Computed values

[r2SCAN+rVV10] C28H38Cl2Cu2N2P2PtS2 (P-1): average net Bader charge per N atom = -1.33 e, average net Bader charge per H atom = 0.07 e, average net Bader charge per Pt atom = 0.21 e, average net Bader charge per Cu atom = 0.65 e, average net Bader charge per C atom = -0.15 e, average net Bader charge per P atom = 2.01 e
[r²SCAN] platinum bismuth telluride (Pt2BiTe) (P-6m2): average net Bader charge per Pt atom = -0.55 e, average net Bader charge per Bi atom = 0.83 e, average net Bader charge per Te atom = 0.27 e
[r²SCAN] intermetallic Cr3Ni12Cu (P4/mmm): average net Bader charge per Cr atom = 0.85 e, average net Bader charge per Ni atom = -0.21 e, average net Bader charge per Cu atom = 0.02 e
[r2SCAN+rVV10] C14H14O3 (P-1): average net Bader charge per C atom = 0.13 e, average net Bader charge per H atom = 0.13 e, average net Bader charge per O atom = -1.21 e
[r²SCAN] LaIn (P4/mmm): average net Bader charge per La atom = 1.15 e, average net Bader charge per In atom = -1.15 e
[r²SCAN] Pt5InGa (P4/mmm): average net Bader charge per Pt atom = -0.41 e, average net Bader charge per In atom = 1.18 e, average net Bader charge per Ga atom = 0.88 e
[r²SCAN] intermetallic Ti2TaRu (P4/mmm): average net Bader charge per Ti atom = 1.20 e, average net Bader charge per Ta atom = -0.78 e, average net Bader charge per Ru atom = -1.62 e
[r²SCAN] intermetallic Ag9Al2Sn (P4/mmm): average net Bader charge per Ag atom = -0.25 e, average net Bader charge per Al atom = 1.00 e, average net Bader charge per Sn atom = 0.25 e
[r²SCAN] intermetallic Ba3AuSn3 (C2/m): average net Bader charge per Ba atom = 1.24 e, average net Bader charge per Au atom = -1.02 e, average net Bader charge per Sn atom = -0.90 e
[r²SCAN] potassium ytterbium oxide (KYbO2) (P63/mmc): average net Bader charge per K atom = 0.81 e, average net Bader charge per Yb atom = 2.07 e, average net Bader charge per O atom = -1.44 e
[r²SCAN] barium magnesium silicide (BaMg5Si3) (Cmcm): average net Bader charge per Ba atom = 1.31 e, average net Bader charge per Mg atom = 1.52 e, average net Bader charge per Si atom = -2.96 e
[r2SCAN+U] LuPu2O6 (Immm): average net Bader charge per Lu atom = 2.26 e, average net Bader charge per Pu atom = 2.57 e, average net Bader charge per O atom = -1.23 e
[r²SCAN] potassium palladium carbide (K2PdC2) (P-3m1): average net Bader charge per K atom = 0.79 e, average net Bader charge per Pd atom = -0.29 e, average net Bader charge per C atom = -0.65 e
[r2SCAN+rVV10] C15H11BrF3NO2S (P21): average net Bader charge per F atom = -0.68 e
[r2SCAN+rVV10] FrYSiS4 (P212121): average net Bader charge per Fr atom = 0.85 e, average net Bader charge per Y atom = 2.06 e, average net Bader charge per Si atom = 2.71 e, average net Bader charge per S atom = -1.40 e
[r2SCAN+rVV10] potassium holmium sulfide (KHoS2) (R-3m): average net Bader charge per K atom = 0.80 e, average net Bader charge per Ho atom = 1.97 e, average net Bader charge per S atom = -1.39 e
[r²SCAN] Zr2TiNi3PdAs4 (Pm): average net Bader charge per Zr atom = 1.66 e, average net Bader charge per Ti atom = 1.39 e, average net Bader charge per Ni atom = -0.15 e, average net Bader charge per Pd atom = -0.48 e, average net Bader charge per As atom = -0.94 e
[r²SCAN] copper palladium selenide (CuPdSe3) (P21/m): average net Bader charge per Cu atom = 0.48 e, average net Bader charge per Pd atom = 0.26 e, average net Bader charge per Se atom = -0.25 e
[r2SCAN+rVV10] C15H18N2O2 (P-1): average net Bader charge per C atom = 0.20 e, average net Bader charge per H atom = 0.13 e, average net Bader charge per O atom = -1.29 e, average net Bader charge per N atom = -1.37 e
[r²SCAN] yttrium iron silicide (Y2FeSi2) (C2/m): average net Bader charge per Y atom = 1.56 e, average net Bader charge per Fe atom = -0.38 e, average net Bader charge per Si atom = -1.37 e
[r²SCAN] silver germanide (Ag8Ge) (I4/mmm): average net Bader charge per Ag atom = 0.00 e, average net Bader charge per Ge atom = 0.00 e
[r²SCAN] intermetallic Y5GaAl2 (I4/mcm): average net Bader charge per Y atom = 1.32 e, average net Bader charge per Ga atom = -2.54 e, average net Bader charge per Al atom = -2.01 e
[r2SCAN+rVV10] thallium lanthanum yttrium sulfide (Tl4La3YS8) (R-3m): average net Bader charge per Tl atom = 0.60 e, average net Bader charge per La atom = 1.90 e, average net Bader charge per Y atom = 2.03 e, average net Bader charge per S atom = -1.27 e
[r²SCAN] Mg14AlSi (Amm2): average net Bader charge per Al atom = -2.92 e, average net Bader charge per Si atom = -3.24 e